{"compound": "Y4PtAl", "space_group": "F-43m", "method": "r2SCAN meta-GGA", "volume per atom [Å³/atom]": 26.3}